First-principles data

rhombohedral Ag₆PtCl₁₂ (R3̄, No. 148) by r²SCAN+rVV10 -> silver 4d density of states at the Fermi energy per eV per silver atom 0.58, platinum 5d density of states at the Fermi energy per eV per platinum atom 0.12, chlorine 3p density of states at the Fermi energy per eV per chlorine atom 0.39